PET-OMAD-S (machine-learned potential) run on Mg2 Sr3 (space group P4/mmm, #123) finished: formation energy per atom = -0.04 eV atom⁻¹
DFT-PBEsol run on Mn2 Sc1 Si2 (space group I4/mmm, #139) finished: a-axis resistivity at 300 K = 30 micro-ohm cm, resistivity ρ_c at T = 300 K = 32 micro-ohm cm